learned potential, on a structure that it relaxed and DFT didn't run on Zr10C9 in C2/c, (42-3) surface, slab: large finished: MLIP adsorption energy of F (MLIP-relaxed structure, no DFT relaxation) = -2.574 eV